DFT results

Within r²SCAN, tetragonal LiIn2SbTe2 (space group I-4m2) is found to have a density of 5.004 g cm⁻³, a mean nearest-neighbour (NN) spacing of 2.788 Å, a unit-cell parameter a of 4.577 Å, a c of 19.44 Å and a ⟨d⟩ from the Li site to its 4 NNs of 2.758 Å.